| Crystal | Symmetry | System | Method | E_surf [J/m²] | experimental value |
|---|---|---|---|---|---|
| MgSi10C10 | P3m1 | (11-20) surface | r²SCAN | 3.0 | - |
| Th2Tl | I4/mcm | (211) surface | r²SCAN | 1.1 | - |
| hP6-WB2 | - | (10-10) surface, 7.6 Å thick film | PET-MAD-S 1.6 (machine-learned potential) | 3.6 | - |
| BaCuScSe3 | Cmcm | (130) surface | r2SCAN+rVV10 | 0.6 | - |
| Al2O3 | P2/m | (10-1) surface | r²SCAN | 1.0 | Al2O3 (phase not stated): mean surface energy 0.905 J/m² (polycrystal) |
| Y2OS2 | P21/c | (001) surface | r²SCAN | 0.9 | - |
| Na4AuBi | I41/amd | (213) surface | r²SCAN | 0.3 | - |
| Hf2NbGa | P4/mmm | (110) surface, 7.3 Å thick film | PET-MAD-S 1.6 (machine-learned potential) | 2.0 | - |